First-principles data

At the r2SCAN meta-GGA level, ZnAl3ON3 in No. 156 shows an incompressibility of 196 GPa.
At the r2SCAN meta-GGA level, Pb3Ga10GeO20 in No. 12 shows an incompressibility of 111 GPa.
At the r2SCAN meta-GGA level, Y4Al2O in No. 139 shows an incompressibility of 71 GPa.
According to r2SCAN+rVV10, CaZnSn2As4 in No. 82 has an incompressibility of 53 GPa.